Computed values

trigonal C3Hf2Ti [P-3m1, No. 164], dilute P dopant by r2SCAN -> C-site substitutional solution enthalpy of P -0.71 eV, E_sol(P_C) at the solubility limit 0.94 eV, relaxation volume of P on the C site 10.2 Å^3
orthorhombic MnO4V [Imma, No. 74] by r2SCAN with the gap of HSE06, with independent particles -> film k at 248 nm 0.97, optical constant n of the film at a wavelength of 248 nm 2.83
CsHgAmSe3 [Cmcm] by r2SCAN+rVV10 -> local magnetic moment on Am 6.04 μ_B
rhombohedral Ag3Cr8MnS16 [R3m, No. 160] by r2SCAN -> total magnetic moment per atom 0.93 μB per atom
rhombohedral Ga2MgO4 [R3m, No. 160] by r2SCAN -> electron polaron coupling constant α 1.27, conduction-band polaron binding energy 103 meV, electron effective mass including polaronic renormalisation 0.36 mₑ, valence-band Fröhlich constant 3.95, E_bind of the hole polaron 335 meV
Ba2ZrGeO6 [Fm-3m], on the lattice of Ba2ZrSnO6 by r2SCAN -> mean nearest-neighbour distance 2.208 Å, Ge-site bond length averaged over the 6 nearest neighbours 2.003 Å
berlinite-structured GaPO4(01−12) covered by Cu(001) by r2SCAN+rVV10 with HSE06 band edges -> n-SBH 1.55 eV
triclinic Cr3FeO24P6 [P1, No. 1] by r2SCAN+U -> Fe 3d PDOS at EF (states/eV/Fe atom) 0.12, Cr 3d PDOS at EF (states/eV/Cr atom) 0.58, P 3p PDOS at EF (states/eV/P atom) 0.008, O 2p PDOS at EF (states/eV/O atom) 0.21
trigonal AsCaMg2Sb [P3m1, No. 156], evaluated at temperature T = 600 K by r2SCAN+rVV10 -> 50% thermal conductivity accumulation frequency 53 1/cm, 90% thermal conductivity accumulation frequency 121 1/cm
pyrite-type P2Pt [Pa-3, No. 205], C_P defect, at the chemical potential limit most favorable to the defect by r2SCAN with HSE06 band edges (remark: further charges may be stable) -> defect formation energy ΔHD,q (q = +1, EF = EV) 3.10 eV, defect formation energy ΔHD,q (q = -1, EF = EV) 3.25 eV
C4H8N2O2Se [P-1], at 4.5 GPa by PET-OMat-S+D3(BJ) (machine-learned potential) -> cell volume per atom 8.0 Å3/atom
hexagonal AsC2GaNb4 [P-6m2, No. 187] by r2SCAN -> bulk elastic modulus 197 GPa